Calculated properties

Pd3Al (space group I4/mcm) | r2SCAN | elastic stiffness C11 276 GPa | elastic stiffness C12 103 GPa | elastic stiffness C13 143 GPa | elastic stiffness C33 243 GPa | elastic stiffness C44 57.8 GPa | elastic stiffness C66 21.5 GPa
NaRhZrO4 (space group Imma), substitutional erbium on the sodium site, in the growth that favours it most | r2SCAN with HSE06 band edges (remark: further charges may be stable) | E_f(q = +2, EF = E_VBM) -1.18 eV | E_f(q = +1, EF = E_VBM) 0.72 eV | E_f(q = 0, EF = E_VBM) 1.77 eV
Ca3La3YS8 (space group R-3m) | r2SCAN+rVV10 | Im ε_inter at ħω = 0.5 eV 1.0 | Im ε_inter at ħω = 0.75 eV 4.5 | Im ε_inter at ħω = 1 eV 1.3 | Im ε_inter at ħω = 1.25 eV 0.62 | Im ε_inter at ħω = 1.5 eV 0.49 | Im ε_inter at ħω = 2 eV 1.2
Tl3La2CeTe6 (space group C2/m) | r2SCAN+rVV10 | density of states effective mass for electrons 12 m₀ | conduction-band effective DOS at 300 K 1e+21 cm^-3 | energy separation to the next conduction band of the same spin 0.00 eV | separation between the spin-up and spin-down conduction band minima 0.23 eV | hole DOS effective mass 13 m₀ | 300 K effective density of valence-band states NV 1.1e+21 cm^-3
KSn4(PO4)3 (space group R3c) | r2SCAN | high-frequency dielectric constant ε∞ 3.28 | ε0 − ε∞ 3.53 | n 1.81 | birefringence δ 0.011 | sub-bandgap reflectance 0.083 | high-frequency polarizability α∞ 35.4 Å³ per formula unit
half-Heusler ZrCoSb | rVV10 | calculated bandgap 1.06 eV
ZnGaAlSe4 (space group I-4), mobile electrons | r2SCAN + SOC | absolute Seebeck coefficient S(T = 900 K) at doping level N = 1e+18 cm⁻³ -464 μV/K | absolute Seebeck coefficient S(T = 900 K) at doping level N = 1e+19 cm⁻³ -275 μV/K | absolute Seebeck coefficient S(T = 900 K) at doping level N = 1e+20 cm⁻³ -150 μV/K
Ti2Rh5P (space group Pbam) | r2SCAN | product of resistivity and electron mean free path along the least favourable axis 233 ×10⁻¹⁶ Ω m²
Sr2MnO2Cl2 (space group I4/mmm) | PBEsol+SOC | N(E) within ~0.2 eV of EF 0.302 states/eV per atom | largest on-site spin moment 4.077 μ_B | maximum absolute m_orb over all atomic sites 0.008 μ_B
La2Ir4CuSi3 (space group P-4m2) | r2SCAN | Im ε_inter at ħω = 3 eV 12 | Im ε_inter at ħω = 5 eV 7.9
Fr2NaTlF6 (space group Fm-3m) | r2SCAN | G-modulus 19.3 GPa | modulus of elasticity in tension 49.5 GPa | transverse contraction ratio 0.28 | crystal density 6.94 g/cm³ | modulus of hydrostatic compression 37.9 GPa | AU 0.05
Cd3SnBr8 (space group R-3m) | r2SCAN+rVV10 shifted to the HSE06 gap | zero-frequency electronic refractive index 2.08 | high-frequency dielectric constant ε∞ 4.34 | real part of the complex refractive index at 589 nm 2.16 | Δn(λ → ∞) 0.053 | birefringence at a wavelength of 589 nm 0.059 | Abbe number Vd 18
Cu5PtNi2 (space group I4/mmm) | PBEsol | bulk elastic modulus 199 GPa
distorted inverse spinel LiCuVO4 | r2SCAN | hole effective mass along [001] 2.3 m₀ | hole effective mass along the b axis 3.2 m₀ | hole effective mass along a 5.3 m₀
C26H14Cl2N2O4 (space group P-1) | r2SCAN + SOC | valence-band spin splitting Δv 0.00 meV | valence-band spin-splitting coefficient α 0.00 eV Å | spin splitting ΔCB 0.00 meV | k-linear conduction-band spin-splitting coefficient 0.00 eV Å
AgCuFeF6 (space group C2/c), at 300 K | r2SCAN+U | phonon frequency at which cumulative κ_lat reaches 50% of the total 43 cm⁻¹ | phonon frequency at which cumulative κ_lat reaches 90% of the total 185 cm⁻¹
SrRu3O12 (space group R3c) | r2SCAN | EFG Vzz (Sr) -3.54 ×10²¹ V/m² | (Vxx − Vyy)/Vzz at the Sr site 0.00 | magnitude of the Sr quadrupole coupling constant 26.1 MHz | highest Sr NQR frequency 4.35 MHz | EFG Vzz (Ru) -9.90 ×10²¹ V/m² | (Vxx − Vyy)/Vzz at the Ru site 0.46
B3 BeSe | AM05 | V/N 17.0 Å3/atom
α-ZnSO4 | r2SCAN | heat of formation -1.57 eV per atom; vs experiment: formation enthalpy = -983 kJ/mol (298 K)
C6H10O6 (space group C2) | HSE06 | calculated direct band gap 6.07 eV | calculated SOC-corrected band gap 6.07 eV
SrZr4N6 (space group Cmcm) | r2SCAN shifted to the HSE06 gap | calculated excess of the optical onset over the energy gap 0.13 eV | E_onset (direct absorption, α = 10/μm) 2.38 eV | direct absorption coefficient at 589 nm 4.0 per μm | maximum theoretical PV efficiency for a 0.5-micrometer-thick absorber (direct absorption only) 28.3 %
Y6Si5 (space group Ibam) | r2SCAN | Im ε_inter at ħω = 3 eV 12 | Im ε_inter at ħω = 5 eV 8.4
ordered CdTe0.2S0.8 (space group I-4m2), tellurium-on-sulfur antisite defect, site 4f at 0 0.5 0.64, in the growth that favours it most | r2SCAN+rVV10 with HSE06 band edges | E_f(q = 0, EF = E_VBM) 0.11 eV
MgCd4S5 (space group R3m) | r2SCAN+rVV10 and r2SCAN | maximum longitudinal piezoelectric modulus e 0.40 C/m² | maximum longitudinal piezoelectric coefficient d33* 7.7 pC/N | largest shear piezoelectric strain coefficient 13.3 pC/N | unsigned hydrostatic piezo coefficient dh 0.0 pC/N | highest longitudinal piezoelectric coefficient g 99.9 mV m/N | largest electromechanical coupling k_t² 2.2 %